First-principles data

1. TaAgS2 (P63/mmc): DFT-PBEsol cell volume 145.9 Å³, number of formula units Z 2, volume per atom 18.24 Å³
2. orthorhombic Mn₃RbO₆ (Cmcm): DFT-r2SCAN unit-cell volume (40 atoms) 584.8 Å³, volume per atom 14.62 Å³
3. rhombohedral SrLi₄As₂ (R3̄m): DFT-PBE cell volume (hexagonal axes) 406.4 Å³, number of atoms in the cell 21
4. orthorhombic Zr₂GeN₄ (P2₁2₁2₁): DFT-r2SCAN cell volume (Z = 4) 358.4 Å³
5. CdI2-type SiS2 (P-3m1): HSE06+D3 conventional cell volume 54.74 Å³, number of atoms in the cell 3
6. trigonal PtPaSi (P3m1): DFT-r2SCAN cell volume (3 atoms) 58.50 Å³
7. W3CrMo2N6 (R3): DFT-r2SCAN unit cell volume (hexagonal axes, 36 atoms) 350.1 Å³
8. L12 AlCu₃ (Pm3̄m): DFT-r2SCAN conventional cell volume (Z = 1) 48.33 Å³, volume per atom 12.08 Å³